Simulation summary

When Mo3Ge2 (I-42m, tetragonal) (no spin) is calculated with r2SCAN, the cell volume per atom is 15.5 Å^3/atom.